Simulation summary

Compound	Symmetry	System	Method	Quadrupole splitting (QS) at the Au site [mm/s]
InAuNb6	Pm-3, cubic	recoil-free γ-ray resonance absorption by gold-197	r²SCAN	0.00